Simulation summary

[DFT-LDA] 1T-NbSe2 [P-3m1]: volume of the conventional unit cell = 60.36 Å³, number of atoms in the cell = 3, volume per atom = 20.12 Å³
[rev-vdW-DF2] Bi2S3 [R-3m]: unit-cell volume (hexagonal axes) = 391.0 Å³, number of atoms in the cell = 15
[PW91] InGaPAs [R3m]: unit-cell volume (hexagonal axes) = 301.3 Å³, number of formula units Z = 3
[r²SCAN] BiIn4Sb3O16 [P-1]: conventional cell volume (Z = 1) = 300.2 Å³, volume per atom = 12.51 Å³
[r2SCAN+rVV10] trigonal Br14Ga3In6 [P3]: unit-cell volume (Z = 1) = 749.8 Å³
[r2SCAN+rVV10] beta-pyrochlore CsO6Os2: cell volume (72 atoms) = 1037 Å³, volume per atom = 14.40 Å³
[WC] tetragonal BiKMg [P4/nmm]: volume of the unit cell (6 atoms) = 198.3 Å³, volume per atom = 33.06 Å³
[GGA-PBEsol] Ag3VSe4 [Ima2]: volume of the unit cell = 736.5 Å³, number of formula units Z = 4
[r²SCAN] orthorhombic Hf5Sc5Si6 [Amm2]: unit-cell volume (32 atoms) = 608.6 Å³, volume per atom = 19.02 Å³
[PET-OMat-S (machine-learned potential)] tetragonal Cs2I6PbSn [P4/m]: unit-cell volume = 497.5 Å³, number of atoms in the cell = 10
[GGA-PBE] orthorhombic HgSeSnTe [Ima2]: cell volume (Z = 4) = 476.1 Å³
[GGA-PBEsol] monoclinic O6RuSnSr2 [C2/m]: unit-cell volume = 253.2 Å³, number of formula units Z = 2, volume per atom = 12.66 Å³